With DFT (r2SCAN), we obtain for PdPt2Zn3 in P4/mmm an atomic volume of 14 Å3/atom.

With optPBE-vdW, we obtain for VPt₂Se₄Te₂ in No. 12 a formation energy from the elements of -0.4 eV per atom.

With r2SCAN+D4, we obtain for Li₃BO₃ (lithium orthoborate) in No. 14 a calculated electronic band gap of 6.2 eV.

Calculations on a missing O atom in AgHfO(AsO₄) in No. 15 (position 4e, fractional coordinates 0, 0.07, 0.25, with the crystal's decomposition phases as atomic reservoirs) with r2SCAN with HSE06 band edges (remark: further charges may be stable; The perfect crystal gains by a distortion that a defect or a carrier set off in another calculation, so it is probably unstable at 0 K, and these numbers are for the undistorted form) yield a formation energy at the VBM for charge state +2 of -0.88 eV, a formation energy at the VBM for charge state +1 of 1.68 eV and a formation energy at the VBM for charge state 0 of 4.35 eV.

With vdW-DF, we obtain for CaMgMo₂N₆ in No. 1 (biaxial ε∥ = +2%, (010) plane) a calculated lowest direct bandgap of 0.400 eV.

With DFT (r2SCAN), we obtain for La2PdAl3 in P63/mmc a Drude plasma energy ħΩ_p of 3.32 eV, a Fermi velocity vF (rms) of 4.05 ×10⁵ m/s, a λ × ρ0 of 19.7 ×10⁻¹⁶ Ω m², a smallest intraband plasma frequency of 3.05 eV, a maximum plasma energy ħω_p of 3.82 eV and a product of bulk resistivity and mean free path (ρ0λ) along the optimal axis of 14.6 ×10⁻¹⁶ Ω m².

Calculations on Sr2YMnO5 in P-42m with r2SCAN+U yield a formation energy from the elements of -3.0 eV per atom.

Calculations on a single arsenic impurity atom in Bi₃Se₄ in No. 166 with r2SCAN+rVV10 (remark: it replaces Se; with a chemical potential of -0.73 eV for the replaced atom) yield a solution enthalpy referenced to the pure solute element of -0.46 eV.